Simulation summary

r2SCAN+U run on silver cobalt fluoride (AgCoF3) (C2/m) finished: elastic constant (C44) = 13.2 GPa, elastic constant (C55) = 12.3 GPa, elastic constant (C66) = 10.3 GPa, elastic constant (C15) = -19.6 GPa, elastic constant (C25) = 4.8 GPa, elastic constant (C35) = -2.3 GPa
r2SCAN+U run on magnesium zinc manganese oxide (MgZnMnO4) (Imma) finished: elastic constant (C44) = 96.2 GPa, elastic constant (C55) = 108 GPa, elastic constant (C66) = 54.9 GPa
r2SCAN+rVV10 run on barium tin phosphide (Ba2SnP2) (P2_1/c) finished: elastic constant (C11) = 68.1 GPa, elastic constant (C12) = 27.3 GPa, elastic constant (C13) = 16.1 GPa, elastic constant (C22) = 64.6 GPa, elastic constant (C23) = 20.3 GPa, elastic constant (C33) = 92.0 GPa
r2SCAN+rVV10 run on BH6KN2 (P2_1) finished: elastic constant (C46) = -1.8 GPa